DFT results

* Ga8CoZr2 [P4/mmm, no. 123]: r²SCAN CIE 1976 lightness 79, CIELAB red-green coordinate a* 0.00, b* (CIELAB color) 3, CIELAB chroma C* 3
* Au2AgPt [Cmmm, no. 65]: r²SCAN reflectivity (450 nm) 56 %, reflectivity (550 nm) 59 %, reflectivity (633 nm) 63 %, reflectivity (650 nm) 63 %
* GaGeTe/MoSe2 van der Waals heterostructure: r²SCAN+rVV10 with HSE06 band edges (remark: this method failed a lab check: barrier for holes) ΔEv (MoSe2 relative to GaGeTe) -0.253 eV
* Ta6LiC6F2 [P-4m2, no. 115]: r²SCAN incompressibility 214 GPa
* a-O0.6667Hf0.3333, Sn atom occupying a Hf site (Sn_Hf), mean across sites: HSE06 (remark: this method missed its lab check; a learned potential made the glass; only 2 of 6 sites gave a value) vertical defect level above Ev, charge state 0 to -1 5.50 eV, 0 → -1 charge transition level below the conduction band bottom, atoms fixed in the relaxed structure of charge state 0 0.08 eV
* Si2CN4 [Aea2, no. 41], +0.5% biaxial strain parallel to (001): SevenNet-0+D3(BJ) (machine-learned potential) cell volume per atom 13.4 A^3/atom
* Ga4RhNi3La2 [P-4m2, no. 115]: r²SCAN modulus of elasticity in shear 34.6 GPa, elastic modulus 94.0 GPa, Poisson's ratio (μ) 0.36, mass density 7.88 g/cm^3, inverse volume compressibility 112 GPa, universal anisotropy index (5G_V/GR + KV/KR − 6) 0.56
* Pm-3m PaIr3(110) on P-4m2 InGaAs2(100) [zincblende (110)]: r²SCAN+rVV10 minimum distance across the interface d_min 2.34 Å, potential step due to the interface dipole 0.32 eV
* Al4Au3La2Sb [P-4m2, no. 115]: r²SCAN real part ε1 of the complex permittivity for 633 nm light 1.9, imaginary relative permittivity (2nk) at 633 nm 20
* OsPS [P2_1/c, no. 14], at T = 300 K: r²SCAN median phonon MFP for thermal transport 190 nm, median vg (heat carriers) 3.6 km/s, median relaxation time of heat-carrying phonons 48 ps
* Ir2WNb [P4/mmm, no. 123]: r²SCAN calculated band gap 0.00 eV
* PtPdNi2 [Pmmm, no. 47]: r²SCAN+SOC magnetization due to electron spin 0.57 T
* Pt2AsO6 [P42/mnm]: r²SCAN interband imaginary permittivity ε″ at 3 eV 4.1, interband imaginary permittivity ε″ at 5 eV 5.9
* Ba3Al2Sn2, (100) film, about 11 Å thick: vdW-DF2 workfunction 3.48 eV
* Al3Zn2Sc [P6/mmm, no. 191]: PET-OMat-S (machine-learned potential) lowest zone-center optical phonon frequency (negative if imaginary) 31.89 cm-1
* AgAlSeS [Cc]: r²SCAN piezoelectric stress coefficient e33 maximized over crystal orientation 0.30 C m⁻², highest longitudinal piezoelectric charge constant d 6.3 pC/N, max. shear d coefficient 14.3 pC/N, hydrostatic charge coefficient dh (absolute value) 0.6 pC/N, effective g33 along the optimum direction 83.0 mV m/N, maximum piezoelectric coupling k² for the thickness mode 1.2 %
* GdHS [P-6m2, no. 187]: HSE06 calculated Eg^dir 3.19 eV
* Ga2FeTi2 [I4_1/amd, no. 141]: r²SCAN principal component of the electric field gradient at the titanium site 5.71 ×10²¹ V/m², Ti quadrupolar asymmetry parameter ηQ 0.36, magnitude of the Ti quadrupole coupling constant 34.1 MHz, Ti NQR frequency ν_NQR (highest line) 7.22 MHz, principal component of the electric field gradient at the iron site 1.66 ×10²¹ V/m², Fe quadrupolar asymmetry parameter ηQ 0.00
* FeV5Te12 [P21/m]: r²SCAN+rVV10 formation energy -0.38 eV atom⁻¹
* NiCu4Zn3 [Immm]: r²SCAN real part ε1 of the complex permittivity for 633 nm light -13, imaginary relative permittivity (2nk) at 633 nm 13
* InSiSe3 [P-31m, no. 162]: r²SCAN+rVV10 slope of Eg versus pressure -58.5 meV/GPa, calculated ∂Eg/∂(ln V) 1.52 eV, calculated change in the smallest direct energy gap per unit volumetric strain -1.25 eV, inverse volume compressibility 26.0 GPa
* W3MoTe4Se4 [P3m1]: r²SCAN+rVV10 electron effective mass mn* (density of states) 1.3 m0, NC (300 K) 3.6e+19 cm⁻³, energy distance from the lowest conduction band to the next 0.23 eV, effective mass of holes 0.83 m0, mdh* 1.3 m0, NV (300 K) 3.9e+19 cm⁻³
* KUVO6 [P21/c]: r²SCAN nearest-neighbour V–O distance 1.61 Å, nearest-neighbour U–O distance 1.80 Å, nearest-neighbour K–O distance 2.71 Å
* ordered CdTe0.25S0.75 [P-43m, no. 215]: r²SCAN cell volume per atom 27.6 A^3/atom